Compound, Symmetry, System, Theory, Remark, Mean linear expansion coefficient α at 300 K [ppm/°C], Mode-averaged Grüneisen parameter at T = 300 K, Heat capacity at 300 K under constant pressure [J/(mol K)], Absolute entropy at 298.15 K [J/(mol K)], lab value
cubic InN, -, -, PET-OMAD-S (machine-learned potential), -, 4.007, 0.750, 39.36, 46.22, "InN (P63mc): heat capacity = 41.7 J/(mol K) (298 K); InN (hexagonal, P63mc): standard entropy = 43.5 J/(mol K) (298 K); InN (wurtzite, P63mc): linear thermal expansion coefficient = 3.8 10⁻⁶/K (298 K)"
LiH, Fm3̄m, -, PBE, doubtful, 29.92, 1.166, 28.06, 18.874, "linear thermal expansion coefficient = 42.6 10⁻⁶/K (298 to 373 K), heat capacity = 27.96 J/(mol K) (298 K), standard entropy = 20 J/(mol K) (298.15 K)"
KF, Fm-3m, -, PBEsol, -, 32.32, 1.579, 49.36, 66.36, "linear thermal expansion coefficient = 31.4 10⁻⁶/K (cubic), Grüneisen parameter = 1.45 (298 K, thermal expansion), heat capacity = 48.98 J/(mol K) (298.15 K), standard entropy = 67 J/(mol K) (cubic)"
zinc-blende ZnS, F-43m, -, PBEsol, -, 6.723, 0.826, 45.18, 58.56, "linear thermal expansion coefficient = 6.6 10⁻⁶/K (zinc blende, 298 K), Grüneisen parameter = -0.14 (zincblende, low-temperature limit, from thermal expansion), heat capacity = 45.8 J/(mol K) (cubic, 300 K), standard entropy = 57.7 J/(mol K) (cubic, 298 K)"
diamond-cubic Ge, Fd3̄m, -, PET-OMAD-S (machine-learned potential), -, 5.425, 0.611, 23.24, 32.95, "linear thermal expansion coefficient = 5.8 10⁻⁶/K (diamond), Grüneisen parameter = 0.72 (at normal volume (V/V0 = 1)), heat capacity = 22.5 J/(mol K) (historical 1886 measurement), standard entropy = 31.1 J/(mol K) (cubic, 298 K)"
rock salt ScAs, -, at 10 GPa, PET-OMAD-S (machine-learned potential), -, 8.700, 1.601, 45.80, 53.48, -
marshite (CuI), -, -, PET-OMAD-S (machine-learned potential), -, 13.14, 1.254, 49.30, 89.74, "linear thermal expansion coefficient = 19.2 10⁻⁶/K, heat capacity = 54 J/(mol K) (298 K), standard entropy = 96.7 J/(mol K) (298 K)"
zinc blende AlAs, -, -, PET-OMAD-S (machine-learned potential), -, 3.910, 0.492, 44.38, 56.24, "linear thermal expansion coefficient = 5.2 10⁻⁶/K (sphalerite, 300 to 1100 K, mean, from lattice parameter data), Grüneisen parameter = 0.66 (high-temperature value, thermal expansion), heat capacity = 46 J/(mol K) (single crystal), standard entropy = 60.25 J/(mol K) (298.15 K)"
Na4BrCl3, Pm-3m, -, PBEsol, -, 38.50, 1.677, 203.28, 303.12, -
half-Heusler LiCdAs, F-43m, -, PBEsol, -, 15.92, 1.319, 71.31, 103.71, -
ordered CaSe₀.₇₅S₀.₂₅, Pm3̄m, -, PET-OMAD-S (machine-learned potential), -, 16.27, 1.583, 48.42, 67.38, -
zinc-blende AlP, F-43m, -, LDA, -, 2.735, 0.435, 41.14, 42.14, "linear thermal expansion coefficient = 4.5 10⁻⁶/K (zinc blende), heat capacity = 42 J/(mol K) (zincblende, 298.15 K), standard entropy = 47.3 J/(mol K) (zincblende, 298.15 K)"
antiperovskite Ca₃NBi, -, -, PET-OMAD-S (machine-learned potential), -, 15.35, 1.590, 116.60, 160.45, -
rock-salt YS, Fm-3m, -, PBEsol, -, 11.17, 1.855, 46.98, 59.32, -
Ag₃Rh, Pm3̄m, -, PBEsol, -, 13.39, 2.316, 101.04, 154.16, -
NiSi₂, Fm3̄m, -, PBEsol, -, 9.924, 1.688, 65.88, 64.83, "linear thermal expansion coefficient = 12.06 10⁻⁶/K, standard entropy = 65.3 J/(mol K) (298 K)"